compound	space group	theory	formation energy [eV/atom]
Ba₂Sn₂Bi	Cmmm	r2SCAN+rVV10	-0.84
Fe₂Ni₂Ir	Pmmn	DFT-r2SCAN	-0.09
CrMo₃C₂N₂	P3m1	DFT-HSE06	-0.10
Y₃PdGe₃	C2/m	DFT-r2SCAN	-1.01